First-principles data

Within DFT-PBEsol, AuSn (space group P6/mmm) is found to have a lowest ω_opt(Γ) (< 0 if imaginary) of -40.15 cm⁻¹.
Within DFT-PBEsol, LaAuGa₂ (space group R-3m) is found to have a lowest ω_opt(Γ) (< 0 if imaginary) of 74.65 cm⁻¹, an ab-plane electron-phonon resistivity at 300 K of 26.51 μΩ-cm, a phonon resistivity ρ_ph parallel to c at T = 300 K of 45.40 μΩ-cm, an electron-phonon coupling constant λ of 0.515 and an electron mean free path (EMFP) at 300 K of 5.351 nm.
Within DFT-HSE06, Ag₂SbAlSe₄ (space group I-4) is found to have a lowest ω_opt(Γ) (< 0 if imaginary) of 18.35 cm⁻¹.
Within PET-MAD-S 1.6 (machine-learned potential), BeZn₄Te₅ (space group I-4) is found to have a lowest ω_opt(Γ) (< 0 if imaginary) of 68.76 cm⁻¹.
ordered Hg₀.₇₅Mg₀.₂₅Se₀.₂₅Te₀.₇₅ (space group Pmm2) was studied in SOGGA, where its lowest ω_opt(Γ) (< 0 if imaginary) equals 18.58 cm⁻¹.
chalcopyrite-type ZnSnSb₂ (+0.75% equibiaxial strain in (110)) was studied in GAM, where its lowest ω_opt(Γ) (< 0 if imaginary) equals 49.51 cm⁻¹.
Within PET-OMat-S (machine-learned potential), LaYC₄ (space group Cmmm) is found to have a lowest ω_opt(Γ) (< 0 if imaginary) of 70.22 cm⁻¹.
Within SevenNet-l3i5 (machine-learned potential), SrMgAgSn₂ (space group I-4m2) (uniaxially strained by -1.5% along [001]) is found to have a lowest ω_opt(Γ) (< 0 if imaginary) of 11.43 cm⁻¹.
Within MACE-MPA-0 (machine-learned potential), TaP (space group I41md) (+0.8% biaxial strain in the (001) plane) is found to have a lowest ω_opt(Γ) (< 0 if imaginary) of 97.65 cm⁻¹.
Within MACE-MPA-0 (machine-learned potential), Sc₂IrAg (space group P4/mmm) is found to have a lowest ω_opt(Γ) (< 0 if imaginary) of 62.28 cm⁻¹.
Rh₃Ir (space group Pm-3m) ([001] axis strained by +3%, remaining dimensions unchanged) was studied in DFT-HSE06, where its lowest ω_opt(Γ) (< 0 if imaginary) equals 147.0 cm⁻¹.
Within HSE06+D3(BJ), ZrTe₂ (space group R-3m) (+0.5% equibiaxial strain in (0001)) is found to have a lowest ω_opt(Γ) (< 0 if imaginary) of 105.3 cm⁻¹.
SrAl₂Ge₂O₈ (space group P-3) was studied in DFT-PBEsol, where its lowest ω_opt(Γ) (< 0 if imaginary) equals 84.06 cm⁻¹, its ε_∞ (isotropic average) equals 2.817, its n_∞ (orientational average) equals 1.678 and its refractive index difference n_e − n_o equals 0.001.
Within PET-OMat-S (machine-learned potential), ordered Cd₀.₅Zn₀.₅S₀.₇₅Se₀.₂₅ (space group Pmm2) is found to have a lowest ω_opt(Γ) (< 0 if imaginary) of 46.35 cm⁻¹.
HfMo₂O₈ (space group P-3m1) was studied in vdW-DF2, where its lowest ω_opt(Γ) (< 0 if imaginary) equals 44.98 cm⁻¹.
AgNCO (space group P2₁/m) was studied in rVV10, where its lowest ω_opt(Γ) (< 0 if imaginary) equals 37.54 cm⁻¹.